Calculated properties

* La2AsSe [Pmmn]: PET-OMAD-S (machine-learned potential) formation energy -1.70 eV per atom
* Cu2PdGeO5 [Cmc21]: r²SCAN formation energy -1.04 eV per atom
* CaAg2Ge [P4/nmm, #129]: r²SCAN formation energy -0.33 eV per atom
* BaCdO2 [P3121]: r²SCAN formation energy -2.02 eV per atom
* HgFeHF6 [P1, #1]: r²SCAN+U formation energy -2.02 eV per atom
* BeCd2Te3 [Cc, #9]: r²SCAN formation energy -0.51 eV per atom
* RbMnRhAs2 [I-4m2, #119]: r²SCAN formation energy -0.58 eV per atom
* Hf4CuGaC2 [P-6m2, #187]: rMS-RPBEl (remark: doubtful: it includes the strain energy of another functional's geometry) formation energy -0.64 eV per atom
* Ca2NpMoO6 [P21/c]: r²SCAN+U formation energy -3.02 eV per atom
* YPtAl11 [C2/m, #12]: r²SCAN formation energy -0.28 eV per atom
* C20H14S2 [P-1, #2]: r²SCAN+rVV10 formation energy 0.05 eV per atom
* Hf2Nb3Te4 [Cm, #8]: r²SCAN formation energy -0.61 eV per atom